DFT results

Crystal & Space group & Functional & Result \\
\hline
Ga3BP4 & R3m & GFN1-xTB (tight binding) & unit cell volume (hexagonal axes) 479.1 Å³; number of formula units Z 3 \\
InAl4N5 & R-3m & PET-OMat-S+D3(BJ) (machine-learned potential) & cell volume V (hexagonal axes) 272.0 Å³; number of atoms in the cell 30 \\
BIr$_3$LaPb & P6/mmm, hexagonal & r2SCAN & unit cell volume 209.3 Å³; number of formula units Z 2 \\
AgF$_6$Na$_2$Tl & R3, rhombohedral & HSE06 & cell volume V (hexagonal axes, 30 atoms) 456.9 Å³ \\
BLiO$_8$W$_2$ & P2$_1$, monoclinic & r2SCAN & volume of the conventional unit cell 283.9 Å³; number of atoms in the cell 24; volume per atom 11.83 Å³ \\
BiGaSbTi$_3$Zr$_3$ & P$\bar{6}$, hexagonal & r2SCAN & volume of the unit cell (9 atoms) 183.1 Å³ \\
MgSb$_2$Sr & Pnma, orthorhombic & r²SCAN+rVV10 & volume of the unit cell (16 atoms) 477.1 Å³; volume per atom 29.82 Å³ \\
CrF$_4$KN$_2$ & I$\bar{4}$m2, tetragonal & r²SCAN+U & cell volume 240.3 Å³; number of atoms in the cell 16; volume per atom 15.02 Å³ \\
AuCuSn$_2$ & Pnnm, orthorhombic & MACE-MPA-0 (machine-learned potential) & unit cell volume (Z = 2) 173.5 Å³ \\
Co3Sn2S2 & R-3m & vdW-DF3-opt2 & unit cell volume (hexagonal axes, Z = 3) 323.4 Å³ \\
Cu$_2$GaY$_2$ & C2/c, monoclinic & MACE-MPA-0 (machine-learned potential) & unit cell volume 399.3 Å³; number of atoms in the cell 20; volume per atom 19.97 Å³ \\
ilmenite CdTiO3 & R-3 & PET-OMAD-S (machine-learned potential) & cell volume (hexagonal axes) 351.8 Å³; number of atoms in the cell 30 \\